First-principles data

Compound	Space group	Method	Remark	Result
Ir₂₄Zn₁₃Si₁₁	P3̄m1	r²SCAN	-	conventional cell volume 629.3 Å³; number of atoms in the cell 48
Zr₄TiMoN₆	Amm2	r²SCAN	-	unit cell volume 270.6 Å³; number of atoms in the cell 24; volume per atom 11.27 Å³
Si6CSn3Ge2	C2	HSE	-	volume of the unit cell (Z = 2) 516.9 Å³
W₂Mo₂Te₅SSe₂	Cm	rVV10	-	cell volume (24 atoms) 582.4 Å³
Ta3NbAs4S4	Pm	r²SCAN	-	cell volume V (12 atoms) 215.2 Å³
TiTaRuCo	P4mm	CHGNet 0.3.0 (machine-learned potential)	-	cell volume (Z = 1) 58.75 Å³
Bi₈O₁₃	P1	r²SCAN	-	unit-cell volume 350.3 Å³; number of formula units Z 1; volume per atom 16.68 Å³
CrCoSn2	P2/m	GGA-PBEsol	-	cell volume V 210.6 Å³; number of formula units Z 3
HfNbC₂	Pmmn	PET-OMAD-S (machine-learned potential)	-	cell volume V 92.58 Å³; number of atoms in the cell 8
CrBr₂	P4₂/mnm	PBE+D3(BJ)	-	unit cell volume (Z = 2) 151.1 Å³
Sr₂CuTaO₆	I4/m	r2SCAN+U	-	unit-cell volume (20 atoms) 244.0 Å³
Mg₂Sc₂RhAg₃	I4/mmm	DFT-LDA	-	cell volume 543.6 Å³; number of atoms in the cell 32
MnV2Cl6	Pnn2	r2SCAN+U+rVV10	-	conventional cell volume (Z = 2) 394.6 Å³
TaNbO₅	Pm	PBE+U	-	unit cell volume (Z = 1) 98.51 Å³
HgCd₃S₂Te₂	P3m1	DFT-LDA	-	volume of the conventional unit cell 228.5 Å³; number of formula units Z 1
TiPBr	P3m1	PBE+D3(BJ)	-	unit cell volume (Z = 1) 62.18 Å³
CdZn₂SeTe₂	I4̄m2	PET-OMat-S+D3(BJ) (machine-learned potential)	-	volume of the unit cell (12 atoms) 338.9 Å³
TiSnO₃	R3m	r2SCAN+rVV10	-	unit cell volume (hexagonal axes) 186.9 Å³; number of formula units Z 3; volume per atom 12.46 Å³
KSrTaO₄	P4/nmm	r2SCAN+rVV10	-	unit cell volume 206.6 Å³; number of atoms in the cell 14
GdFe2Si2	I4/mmm	r²SCAN	-	conventional cell volume 157.8 Å³; number of formula units Z 2
PbCdSn₂SeS₃	Cm	GGA-PBEsol	-	volume of the conventional unit cell (Z = 2) 384.2 Å³
Ta₄Pt	Fmmm	PET-MAD-S 1.6 (machine-learned potential)	-	unit cell volume 346.9 Å³; number of atoms in the cell 20
KNaH2	P4/mmm	PET-OMAD-S (machine-learned potential)	-	unit cell volume 73.07 Å³; number of formula units Z 1
CaSc₂Hf₃Co₄Bi₄Te₂	P3m1	r²SCAN	-	cell volume 350.4 Å³; number of atoms in the cell 16
BaLaInTe₃	C2/m	HSE	-	unit cell volume 940.3 Å³; number of atoms in the cell 24; volume per atom 39.18 Å³
Sr₃Hf₂SnO₉	P3̄m1	GGA-PBEsol	-	unit-cell volume 204.3 Å³; number of atoms in the cell 15
AgAu₂O₄	Cmmm	r²SCAN	-	unit cell volume (Z = 2) 218.7 Å³
Sc₄SnS₃	P6̄m2	GGA-PBE	-	conventional cell volume (8 atoms) 154.8 Å³
B₂NP	Cm	PBE+D3(BJ)	doubtful: it relaxed to a cell whose proportions differ from the given one's by over 8%	unit-cell volume 76.37 Å³; number of atoms in the cell 8
La₂AcAl₂N₃	I4/mmm	r²SCAN	-	unit-cell volume (Z = 2) 303.8 Å³
La2Au5Zn3	Ibam	r²SCAN	-	volume of the conventional unit cell 834.8 Å³; number of atoms in the cell 40
wurtzite CdTe	P63mc	PET-MAD-S 1.6 (machine-learned potential)	-	volume of the unit cell 140.9 Å³; number of formula units Z 2; volume per atom 35.23 Å³